Simulation summary

KCuS in Cmcm, no. 63 was studied in r²SCAN+D4, where its unit cell volume (12 atoms) equals 254.1 Å³.
Within MACE-MPA-0+D3(BJ) (machine-learned potential), Ca2Sc2O5 in P4/mmm, no. 123 is found to have a cell volume V (9 atoms) of 122.5 Å³.
Pb3SnHgTe5 in R3m, no. 160 was studied in PET-OMat-S (machine-learned potential), where its cell volume (hexagonal axes) equals 1012 Å³, its number of atoms in the cell equals 30 and its volume per atom equals 33.74 Å³.
Within PBEsol, LuS2 in C2/m is found to have a conventional cell volume (12 atoms) of 250.6 Å³.
CoNiGaSnGe in P3m1, no. 156 was studied in r2SCAN, where its volume of the conventional unit cell equals 74.90 Å³ and its number of formula units Z equals 1.
tetragonal bismuth oxyiodide was studied in vdW-DF-cx, where its unit cell volume equals 145.4 Å³, its number of atoms in the cell equals 6 and its volume per atom equals 24.23 Å³.
Au5In in P2/m was studied in PBEsol, where its unit cell volume (Z = 1) equals 105.6 Å³.
Within PBEsol, rutile vanadium dioxide in P4_2/mnm, no. 136 is found to have a volume of the unit cell of 57.66 Å³ and a number of formula units Z of 2.
Within PBE, BaEuAl8 in Cmmm, no. 65 is found to have a unit cell volume of 449.3 Å³, a number of atoms in the cell of 20 and a volume per atom of 22.47 Å³.
Ca4AuSb3 in Pnma, no. 62 was studied in r2SCAN, where its unit cell volume equals 954.2 Å³ and its number of atoms in the cell equals 32.
Within PBEsol, ZrMn4As2 in P42/mnm is found to have a unit cell volume (Z = 2) of 184.5 Å³ and a volume per atom of 13.18 Å³.
Within LDA, CsNaPdI2Br4 in I-4m2 is found to have a cell volume V of 551.5 Å³ and a number of formula units Z of 2.
Sn5GeC4 in Cm, no. 8 was studied in MACE-MPA-0 (machine-learned potential), where its volume of the conventional unit cell equals 359.1 Å³, its number of formula units Z equals 2 and its volume per atom equals 17.96 Å³.
Within PBEsol, Sr5Cd4Al in P4/mmm is found to have a unit cell volume (Z = 1) of 310.6 Å³.
Within r²SCAN+rVV10, HgZnAs4 in F222, no. 22 is found to have a cell volume V (24 atoms) of 556.1 Å³ and a volume per atom of 23.17 Å³.
Within r2SCAN, Ti2CrIr5 in Pbam, no. 55 is found to have a unit cell volume (16 atoms) of 228.6 Å³ and a volume per atom of 14.29 Å³.
Within LAK, Tl2LiAlH6 in Fm-3m, no. 225 is found to have a volume of the conventional unit cell (40 atoms) of 522.9 Å³.
Ga2C4As2N2H16S7 in C2/c, no. 15 was studied in r²SCAN+rVV10, where its volume of the unit cell (132 atoms) equals 1715 Å³.
LiAg3Pd2H4 in Amm2, no. 38 was studied in PBE, where its volume of the conventional unit cell (Z = 2) equals 228.2 Å³.
Within r2SCAN, NaTiVO4 in P2_1/m, no. 11 is found to have a unit cell volume of 169.4 Å³ and a number of atoms in the cell of 14.
Co2AgCuAl6 in P3m1 was studied in MACE-MPA-0 (machine-learned potential), where its unit cell volume equals 149.5 Å³, its number of formula units Z equals 1 and its volume per atom equals 14.95 Å³.
MgFeAs in P-62m, no. 189 was studied in r2SCAN, where its unit cell volume (9 atoms) equals 142.5 Å³ and its volume per atom equals 15.83 Å³.
Within r2SCAN, Sr4Ru3O12 in R-3, no. 148 is found to have a cell volume V (hexagonal axes) of 710.8 Å³ and a number of atoms in the cell of 57.
cobalt digermanide (CoGe2) in I4/mcm, no. 140 was studied in HSE06, where its unit-cell volume equals 161.3 Å³ and its number of atoms in the cell equals 12.